Computed values

At the r²SCAN+rVV10 level, 1T-CrTe2 (P-3m1) shows a unit cell volume of 77.97 Å³ and a number of atoms in the cell of 3.
At the r²SCAN level, Ni2TbSb2 (P4/nmm) shows a unit cell volume (Z = 2) of 191.6 Å³.
At the r²SCAN level, LiSbO3 (R-3) shows a unit cell volume (hexagonal axes) of 340.2 Å³ and a number of atoms in the cell of 30.
At the HSE level, CsRb2ReO4 (I-4) shows a unit cell volume (Z = 2) of 363.0 Å³ and a volume per atom of 22.69 Å³.
At the r²SCAN level, CoFe3MgY (R3m) shows a unit cell volume (hexagonal axes, Z = 3) of 274.1 Å³.
According to r²SCAN, Bi4Li3La3 (I-43d) has a unit cell volume (Z = 4) of 1077 Å³.
At the vdW-DF-cx level, VZrSi2 (Immm) shows a unit cell volume of 124.4 Å³ and a number of atoms in the cell of 8.
At the PET-MAD-S 1.6 (machine-learned potential) level, MoWO6 (P4mm) shows a unit cell volume of 112.5 Å³, a number of formula units Z of 1 and a volume per atom of 14.06 Å³.
According to mBEEF, PtLi2Rb2O4 (C2/m) (remark: doubtful: the cell isn't fully relaxed) has a unit cell volume (Z = 2) of 237.8 Å³.
At the r²SCAN level, Sc4TeS2 (Cmcm) shows a unit cell volume of 570.6 Å³ and a number of atoms in the cell of 28.
According to PET-OMAD-S (machine-learned potential), CaInSe2 (P4/mmm) has a unit cell volume (4 atoms) of 100.2 Å³.
According to MACE-MPA-0 (machine-learned potential), Zn2PdNiAs2 (P-4m2) has a unit cell volume (6 atoms) of 99.87 Å³.
At the r²SCAN level, In3P2As (I-4m2) shows a unit cell volume of 319.6 Å³ and a number of atoms in the cell of 12.
According to LDA, CoIr2W (Ama2) has a unit cell volume (Z = 4) of 211.8 Å³.
According to r²SCAN+rVV10, La8Sb4AsTe3 (R-3m) has a unit cell volume (hexagonal axes) of 1619 Å³ and a number of atoms in the cell of 48.
According to r²SCAN+U, Mg14ZnFeSi8O32 (P-1) has a unit cell volume (Z = 1) of 581.8 Å³.